Simulation summary

[Stillinger-Weber (force field)] monoclinic CdHgSe3Zn (Cc, No. 9) (remark: without LO-TO splitting): highest Γ-point phonon frequency = 310 cm^-1